r2SCAN with HSE06 band edges gives the oxygen vacancy (V_O) in N-Nb2O5 (C2/m) (Wyckoff position 4i (0.3, 0, 0.78)) (remark: further charges may be stable; By its imaginary polar vibration the perfect crystal would distort at 0 K, and these numbers are for the undistorted form) a (2+/+) double donor level above the valence band of 2.30 eV.
DFT (r2SCAN) predicts that BPTa4 (P4/mcc) has a reflectance (λ = 450 nm) of 51 %, a reflectance (λ = 550 nm) of 53 %, a reflectance (λ = 633 nm) of 55 % and a reflectance (λ = 650 nm) of 56 %.
r2SCAN+rVV10 predicts that C16H21AlClN (P-1) has a number of electrons in occupied 2p states per N atom of 3.7, an occupied N 2p band centre relative to the VBM of -5.41 eV, a number of electrons in occupied 1s states per H atom of 0.7, an occupied H 1s band centre relative to the VBM of -5.28 eV, a number of electrons in occupied 3p states per Al atom of 1.1 and an occupied Al 3p band centre relative to the VBM of -3.21 eV.
DFT (r2SCAN) gives the yttrium chromium oxide Y2Cr3O12 (Fddd) an elastic constant C44 of 51.8 GPa, an elastic constant C55 of 24.8 GPa and an elastic constant C66 of 31.4 GPa.
DFT (r2SCAN) gives the Th-Mn-Ni compound ThMn2Ni3 (Cmmm) (remark: not an altermagnet) a current spin polarization along the optimal direction of 0.00 %, a maximum altermagnetic spin splitting of 0.00 eV and an average altermagnetic spin splitting of 0.000 eV.
r2SCAN+SOC predicts that the tantalum zirconium carbide TaZrC (P31m) (fixed TaNbC cell) has an electronic density of states near the Fermi level (within about 0.2 eV) of 0.575 states/eV per atom.
r2SCANh gives chromium replacing bismuth (Cr_Bi) in magnesium bismuth oxide MgBi2O6 (P4_2/mnm) (1 of 8 replaced) a calculated maximum gap around the Fermi energy of 1.026 eV, a calculated gap between the highest occupied and lowest unoccupied levels of 1.026 eV, a net magnetic moment of the simulation cell (spin only) of 1 Bohr magnetons and a largest on-site spin moment of 0.972 Bohr magnetons. When undoped MgBi2O6 (trirutile, P42/mnm) is measured, the band gap is 1.61 eV.
PET-OMat-S (machine-learned potential) predicts that CoPS (Pmn2_1) has a formation energy of -0.56 eV/atom.
DFT (LDA) predicts that the cobalt aluminum silicide Co2AlSi2 (P-3m1) has a calculated energy gap of 0.00 eV.
DFT (r2SCAN) predicts that the Sr-Ca-La-Pt compound SrCa2LaPt (P4/mmm) has a CIE L* of 79, a CIELAB red-green coordinate a* of -1, a yellowness (b*) of 7 and a CIELAB chroma C* of 7.
r2SCAN+rVV10 predicts that Im-3m Mo(100) on Fd-3m Lu2Ti2O7(100) (remark: this method failed a lab check: work of separation) has a work of separation of 2.19 J/m2.
r2SCAN+rVV10 predicts that AgAl5Te8 (P-42m) (at 600 K) has a median mean free path Λ of thermal energy carriers of 13 nm, a median speed of heat-carrying phonons of 1.5 km s⁻¹ and a median lifetime of the phonons responsible for heat conduction of 9.0 ps.